Calculated properties

| crystal | symmetry | theory | result |
|---|---|---|---|
| Pb2O3 | P21/c | vdW-DF-cx | volume of the conventional unit cell (20 atoms) 310.2 Å³ |
| Sc2InAlN4 (scandium indium aluminum nitride) | #12 | PET-OMat-S (machine-learned potential) | volume of the conventional unit cell 178.4 Å³; number of formula units Z 2 |
| PbCd7Cl12F6 | P312 | HSE06+D3 | volume of the conventional unit cell 569.4 Å³; number of formula units Z 1 |
| IrNiSi (iridium nickel silicide) | #129 | DFT (LDA) | volume of the conventional unit cell (Z = 2) 72.09 Å³ |
| ICl | P63/m | r2SCAN+D4 | volume of the conventional unit cell (Z = 6) 476.9 Å³ |
| Ni3Sb (nickel antimonide) | #194 | DFT-r2SCAN | volume of the conventional unit cell (8 atoms) 100.5 Å³; volume per atom 12.56 Å³ |
| ZnMoN2 (zinc molybdenum nitride) | #186 | PET-OMat-S (machine-learned potential) | volume of the conventional unit cell 85.63 Å³; number of atoms in the cell 8; volume per atom 10.70 Å³ |
| delta-strontium metasilicate | - | DFT-r2SCAN | volume of the conventional unit cell 425.1 Å³; number of formula units Z 6 |